Calculated properties

Crystal & Symmetry & System & Method & Result \\
\hline
β-Mn-type Mo$_{3}$Al$_{2}$C & - & neutral $\mathrm{Vac_{C}}$ defect, C-rich & r2SCAN meta-GGA & E$_{f}$ 0.8 eV \\
OsGaAs & C2/m & - & r²SCAN+rVV10 & magnetic moment 0.0 Bohr magnetons per atom \\
Ti$_{4}$AuInC$_{2}$ & P$\bar{6}$m2 & - & SevenNet-0 (machine-learned potential) & Hill-averaged shear modulus G$_{H}$ 54.89 GPa; Young's modulus (Voigt–Reuss–Hill average) 143.5 GPa; elastic tensor component C$_{11}$ 193.2 GPa; elastic tensor component C$_{12}$ 82.82 GPa; elastic tensor component C$_{13}$ 87.72 GPa; elastic tensor component C$_{33}$ 218.3 GPa \\
K2CoF6 & Fm-3m & - & r²SCAN+U & convex hull distance ΔE$_{hull}$ 0.0 meV per atom; density 3.18 g/cm3 \\
RaAc$_{2}$F$_{8}$ & C2/m & - & r2SCAN meta-GGA & 6d-projected electron count per Ac site in the occupied bands 0.9; Ac 6d-band center vs. VBM (occupied states) -1.86 eV; 5f-projected electron count per Ac site in the occupied bands 0.4; Ac 5f-band center vs. VBM (occupied states) -1.32 eV; 2p-projected electron count per F site in the occupied bands 5.6; F 2p-band center vs. VBM (occupied states) -1.17 eV \\
YTiN$_{2}$ & P3 & - & r2SCAN meta-GGA & density 5.45 g/cm3; energy above the convex hull of competing phases 86 meV per atom; cohesive energy 6.46 eV atom⁻¹; D(E$_{F}$) 0.24 per eV per atom \\
orthorhombic Li$_{3}$CrF$_{6}$ & - & - & r²SCAN+U & pressure derivative of the band gap 8.8 meV/GPa; calculated ∂E$_{g}$/∂(ln V) -0.54 eV; calculated derivative of the smallest direct gap with respect to ln V -0.54 eV; d ln μ/d ln V of the magnetic moment μ 0.02; B 61.9 GPa \\
Cs$_{3}$YSc$_{2}$Se$_{6}$ & C2/m & - & r²SCAN + spin-orbit coupling & SOC-induced split-off energy of the valence band 0.42 eV; valence-band spin-splitting energy 0.00 meV; valence-band spin-splitting constant 0.00 eV Å; spin splitting of the conduction band 0.00 meV; CB spin-splitting coefficient α 0.00 eV Å \\